Simulation summary

* Sm3FeAlS7 (P63, no. 173), evaluated at temperature T = 300 K: r2SCAN cubic forces at classical thermal displacements percent of harmonic 19, four phonon percent of heat carrying phonons scattering 18, tunnelling percent of conductivity 44
* Cu2ZnGeTe3S (Cm, no. 8), evaluated at temperature T = 300 K: r2SCAN+rVV10 cubic forces at classical thermal displacements percent of harmonic 22, four phonon percent of heat carrying phonons scattering 13, tunnelling percent of conductivity 1